formula & space group & method & result \\
\hline
trigonal In3AlGa2P6 & P31m, No. 157 & GFN1-xTB (tight binding) & cell volume 287.4 Å³; number of atoms in the cell 12 \\
orthorhombic tantalum(V) oxide & Cmmm, No. 65 & SevenNet-0+D3(BJ) (machine-learned potential) & cell volume (Z = 2) 196.1 Å³ \\
Al2S3 & C2/m & TM & cell volume (20 atoms) 350.4 Å³ \\
tetragonal zirconium oxide & P42/nmc, No. 137 & DFT (PBE) & cell volume 68.73 Å³; number of atoms in the cell 6; volume per atom 11.46 Å³ \\
cubic Ba4Te3O & Pm-3m, No. 221 & optB86b-vdW & cell volume (8 atoms) 310.2 Å³ \\
rhombohedral NaUS4 & R-3m, No. 166 & DFT (PBEsol) & cell volume (hexagonal axes, 18 atoms) 394.9 Å³; volume per atom 21.94 Å³ \\
orthorhombic RbSmGeSe4 & P212121, No. 19 & HSE06+D3 & cell volume (Z = 4) 795.8 Å³ \\
rhombohedral Mg2Cd2ZnSe5 & R3m, No. 160 & DFT (PBEsol) & cell volume (hexagonal axes, 30 atoms) 622.6 Å³ \\
MoTaN2 & P-6m2 & DFT-LDA & cell volume (4 atoms) 40.14 Å³ \\
tetragonal Hf2Zr2SiGe3O16 & P-4m2, No. 115 & SevenNet-0 (machine-learned potential) & cell volume 283.7 Å³; number of formula units Z 1 \\
orthorhombic Ru3WNi2Cu2Al8 & Fmmm, No. 69 & PET-OMat-S (machine-learned potential) & cell volume 860.4 Å³; number of formula units Z 4 \\
monoclinic CuAsF5 & Cc, No. 9 & r²SCAN+rVV10 & cell volume (Z = 4) 368.2 Å³; volume per atom 13.15 Å³ \\
tetragonal TiCoNi2 & P4/mmm, No. 123 & DFT (PBEsol) & cell volume (Z = 1) 44.61 Å³ \\
tetragonal SrAlSbO4 & P4/nmm, No. 129 & r2SCAN meta-GGA & cell volume (14 atoms) 201.2 Å³ \\
trigonal Cd3Sn2TeI4Br4 & P-3m1, No. 164 & r²SCAN+rVV10 & cell volume 463.8 Å³; number of atoms in the cell 14 \\
tetragonal Ti8Mo2NiPt & I4/mmm, No. 139 & r2SCAN meta-GGA & cell volume (24 atoms) 376.3 Å³ \\
monoclinic ordered Si0.875Ge0.125 & Cm, No. 8 & r2SCAN meta-GGA & cell volume 326.3 Å³; number of atoms in the cell 16; volume per atom 20.39 Å³ \\
tetragonal zirconium germanate & I41/amd, No. 141 & r2SCAN meta-GGA & cell volume 282.7 Å³; number of atoms in the cell 24 \\
tetragonal Zr2Ag & I4/mmm, No. 139 & DFT (PBEsol) & cell volume 123.4 Å³; number of atoms in the cell 6 \\
orthorhombic Li8SnGeO8 & Amm2, No. 38 & rigid-ion Morse (force field) & cell volume 367.8 Å³; number of formula units Z 2 \\
W3TaSi5 & Cm & DFT-LDA & cell volume (Z = 2) 254.8 Å³ \\
rhombohedral In4PAs2Sb & R3m, No. 160 & r²SCAN+D4 & cell volume (hexagonal axes, 24 atoms) 698.4 Å³ \\
Pb7HgCr8O32 & P1 & r2SCAN meta-GGA & cell volume 701.3 Å³; number of atoms in the cell 48 \\
trigonal Zr3O2 & P3121, No. 152 & r2SCAN meta-GGA & cell volume 227.4 Å³; number of formula units Z 3 \\